DFT results

Task: estimate the DFT (r2SCAN) result for Y2Ni3CuSi4 (P-4m2).
Answer: cell volume 148.5 Å³ and number of formula units Z 1

Q: What does PBE+SOC give for rock-salt PbTe (Fm-3m)?
A: The cell volume is 283.0 Å³ and the number of formula units Z is 4.

Q: What does PET-MAD-S 1.6 (machine-learned potential) give for BaCaZn2 (R3m)?
A: The cell volume (hexagonal axes) is 406.9 Å³ and the number of formula units Z is 3.

Task: estimate the AM05 result for HfTiNbN3 (P3m1).
Answer: cell volume (6 atoms) 62.74 Å³

Task: estimate the DFT (r2SCAN) result for Sc2Si (P4/mbm).
Answer: cell volume (6 atoms) 128.8 Å³

Task: estimate the RPBE result for Pb2SnSe3 (P-3m1).
Answer: cell volume 184.3 Å³ and number of atoms in the cell 6

Q: What does MACE-MPA-0 (machine-learned potential) give for CsGaOS (Pmm2)?
A: The cell volume is 97.28 Å³ and the number of atoms in the cell is 4.

Task: estimate the PET-OMAD-S (machine-learned potential) result for CuAgIn2S2Se2 (P1).
Answer: cell volume 190.9 Å³ and number of formula units Z 1

Q: What does DFT (r2SCAN) give for Cs5GdO4 (Cm)?
A: The cell volume is 582.0 Å³ and the number of formula units Z is 2.

Task: estimate the SevenNet-l3i5+D3(BJ) (machine-learned potential) result for SrBi2SnO6 (R32).
Answer: cell volume (hexagonal axes) 496.8 Å³ and number of formula units Z 3

Q: What does r2SCAN-L give for TaSi5C4Ge2 (P3m1)?
A: The cell volume is 164.7 Å³ and the number of formula units Z is 1.

Task: estimate the DFT (r2SCAN) result for TiRuGa (I4mm).
Answer: cell volume 87.36 Å³ and number of atoms in the cell 6

Task: estimate the DFT (r2SCAN) result for TlNpWO6 (C2/m).
Answer: cell volume 629.6 Å³ and number of atoms in the cell 36

Q: What does DFT (PBEsol) give for Zr2Ta2C3 (C2/m)?
A: The cell volume is 187.3 Å³ and the number of formula units Z is 2.

Q: What does DFT (r2SCAN) give for K2PtC2 (P-3m1)?
A: The cell volume is 118.6 Å³ and the number of formula units Z is 1.

Q: What does DFT (PBEsol) give for Li5Pt6P6 (Im-3m)?
A: The cell volume (34 atoms) is 509.3 Å³.

Task: estimate the PET-MAD-S 1.6 (machine-learned potential) result for Hf2ZrRuN4 (Pmmm).
Answer: cell volume 90.23 Å³ and number of formula units Z 1

Task: estimate the MACE-MPA-0 (machine-learned potential) result for beta-NaFeO2-type zinc germanium nitride.
Answer: cell volume (Z = 4) 189.5 Å³ and volume per atom 11.84 Å³

Q: What does PET-OMat-S (machine-learned potential) give for triiron silicide (Pm-3m)?
A: The cell volume (Z = 1) is 45.62 Å³.

Task: estimate the r2SCAN+D3(BJ)-ATM result for V3Mo2Ru (Cmmm).
Answer: cell volume (Z = 4) 332.8 Å³ and volume per atom 13.86 Å³

Q: What does rev-vdW-DF2 give for PtSnS4 (C2/m)?
A: The cell volume (Z = 2) is 250.9 Å³.

Task: estimate the DFT-LDA result for PbSnSTe (R3m).
Answer: cell volume (hexagonal axes) 327.6 Å³ and number of formula units Z 3

Q: What does PBE+D3(BJ) give for NbMoSe3S (P3m1)?
A: The cell volume (6 atoms) is 118.4 Å³.

Task: estimate the MACE-MPA-0 (machine-learned potential) result for Sn2Si3C5 (R3m).
Answer: cell volume (hexagonal axes) 383.7 Å³, number of formula units Z 3 and volume per atom 12.79 Å³